Crystal  Symmetry  Method  Remark  Result
Mg₄ZnSe₅  I-4m2  GGA-PBEsol  -  unit cell volume 507.3 Å³; number of formula units Z 2
Fe2Pd3Pt3  Pmmm  r²SCAN  -  unit cell volume 116.3 Å³; number of formula units Z 1
B2 ScAg  Pm-3m  TPSS  -  unit cell volume (2 atoms) 39.64 Å³
AlB₃Sb₃As  R3m  GGA-PBEsol  -  unit cell volume (hexagonal axes) 465.4 Å³; number of formula units Z 3
Ag₆Au₂Al  Immm  HSE  -  unit cell volume 311.4 Å³; number of formula units Z 2
ScIn₂Al  I-4m2  AM05  -  unit cell volume (Z = 2) 166.2 Å³; volume per atom 20.78 Å³
FePt₂Ni  P4/mmm  EAM (force field)  -  unit cell volume (4 atoms) 50.82 Å³
ScAl4Sb5  I-4  HSE  -  unit cell volume 613.5 Å³; number of atoms in the cell 20
TaRu₃Al₂  P4/mmm  MS-B86bl  -  unit cell volume 85.22 Å³; number of formula units Z 1
Gd₃ZrO  P-4m2  r²SCAN  doubtful: the cells may be in different spin or electronic states, so their differences needn't come from the stated change  unit cell volume (Z = 1) 118.2 Å³
ordered Cu₂ZrSe₂.₅S₀.₅  Cm  SG4  -  unit cell volume (24 atoms) 470.4 Å³
Y4AuAsSe2  P2/m  r²SCAN  -  unit cell volume 197.9 Å³; number of formula units Z 1; volume per atom 24.74 Å³
AlB2-type WB₂  -  LDA  -  unit cell volume 25.61 Å³; number of formula units Z 1
ZrMo₃S₆Te₂  P3m1  HSE06+D3(BJ)  -  unit cell volume 229.0 Å³; number of atoms in the cell 12
Na₂Li₂CaP₂  R-3m  GGA-PBEsol  -  unit cell volume (hexagonal axes, 21 atoms) 401.8 Å³; volume per atom 19.13 Å³
KNaO  P4/nmm  HSE  -  unit cell volume (6 atoms) 99.00 Å³
MnBi₂O₆  P-31m  r²SCAN  not the ground state  unit cell volume (9 atoms) 112.3 Å³; volume per atom 12.48 Å³
HfGeO₄  Cmmm  r²SCAN  -  unit cell volume 130.8 Å³; number of atoms in the cell 12
Tl₂LiInCl₆  P-3m1  PET-OMat-S (machine-learned potential)  -  unit cell volume 288.7 Å³; number of formula units Z 1; volume per atom 28.87 Å³
Rb₂UO₂S₂  C2/m  r²SCAN+rVV10  -  unit cell volume (Z = 2) 342.4 Å³; volume per atom 24.46 Å³
ordered Nb₃Al₀.₅In₀.₅  Pm-3  GGA-PBE  -  unit cell volume 145.0 Å³; number of atoms in the cell 8
LaLuCu₂O₄  C2/m  SevenNet-0 (machine-learned potential)  -  unit cell volume 263.2 Å³; number of atoms in the cell 16
SnSi7  Pmm2  LDA  -  unit cell volume 167.7 Å³; number of formula units Z 1
TiNBr  R-3m  r²SCAN+D3(BJ)  -  unit cell volume (hexagonal axes, 18 atoms) 289.1 Å³